formula, symmetry, case, method, Ru Mössbauer isomer shift with respect to ruthenium metal [mm/s], nuclear quadrupole coupling constant of ruthenium [mm/s], zz component of the Ru electric-field-gradient tensor in its principal axis system [×10²¹ V/m²], quadrupole asymmetry parameter for ruthenium
La-Co-Ru compound La6CoRu, "R-3, #148", Mössbauer signal from 99Ru nuclei, DFT (r2SCAN), 0.39, 0.03, 0.42, 0.00
Y-Ni-Ru-Ga compound Y2NiRuGa4, "Amm2, #38", Mössbauer signal from 99Ru nuclei, DFT (r2SCAN), -0.26, 0.21, 2.76, 0.70
barium chromium ruthenium phosphide (BaCrRuP2), "I-4m2, #119", Mössbauer signal from 99Ru nuclei, DFT (r2SCAN), -0.34, 0.25, 3.27, 0.00
Ho-Ru-Ga compound HoRuGa3, "Pm-3m, #221", Mössbauer signal from 99Ru nuclei, DFT (r2SCAN), -0.41, 0.23, 2.96, 0.00